r²SCAN+rVV10 gives C$_{16}$H$_{20}$Mo$_{6}$N$_{6}$O$_{22}$Zn [#2] an electron mass within layers of 1.8 m_e, an electron density of states mass of 5.8 m_e, an effective density of conduction states at 300 K of 3.5e+20 per cm³, a distance to the next conduction band of 0.00 eV, a hole mass of 25 m_e and a hole mass within layers of 19 m_e.
r²SCAN+rVV10 gives LiGa(BO3)(OH)·H2O [Cc] an electron mass within layers of 0.58 m_e, an electron density of states mass of 0.56 m_e, an effective density of conduction states at 300 K of 1e+19 per cm³, a distance to the next conduction band of 0.97 eV, a hole mass of 3.8 m_e and a hole mass within layers of 2.5 m_e.
r²SCAN+rVV10 predicts that LaSbS$_{3}$ [#14] has an electron mass within layers of 1.2 m_e, an electron density of states mass of 3.8 m_e, an effective density of conduction states at 300 K of 1.8e+20 per cm³, a distance to the next conduction band of 0.00 eV, a hole mass of 0.72 m_e and a hole mass within layers of 0.77 m_e.
r²SCAN+rVV10 gives MnTa2S6 [C2/m] an electron mass within layers of 1.9 m_e, an electron density of states mass of 4.9 m_e, an effective density of conduction states at 300 K of 2.8e+20 per cm³, a distance to the next conduction band of its spin of 0.17 eV, a hole mass of 3.5 m_e and a hole mass within layers of 2.5 m_e.
r²SCAN+rVV10 predicts that Li$_{2}$Sn(OH)$_{6}$·2H$_{2}$O [#14] has an electron mass within layers of 0.53 m_e, an electron density of states mass of 0.51 m_e, an effective density of conduction states at 300 K of 9.2e+18 per cm³, a distance to the next conduction band of 1.23 eV, a hole mass of 14 m_e and a hole mass within layers of 11 m_e.
r²SCAN+rVV10 predicts that RhIBr$_{2}$ [#12] has an electron mass within layers of 2.1 m_e, an electron density of states mass of 5.6 m_e, an effective density of conduction states at 300 K of 3.3e+20 per cm³, a distance to the next conduction band of 0.00 eV, a hole mass of 1.6 m_e and a hole mass within layers of 1.5 m_e.
r²SCAN+rVV10 predicts that Sn$_{3}$(BF$_{4}$)F$_{5}$ [#14] has an electron mass within layers of 2.2 m_e, an electron density of states mass of 5.1 m_e, an effective density of conduction states at 300 K of 2.9e+20 per cm³, a distance to the next conduction band of 0.00 eV, a hole mass of 5.0 m_e and a hole mass within layers of 11 m_e.
r²SCAN+rVV10 predicts that C7H7Ag2BrO8S [P-1] has an electron mass within layers of 2.8 m_e, an electron density of states mass of 3.8 m_e, an effective density of conduction states at 300 K of 1.9e+20 per cm³, a distance to the next conduction band of 0.16 eV, a hole mass of 9.8 m_e and a hole mass within layers of 9.5 m_e.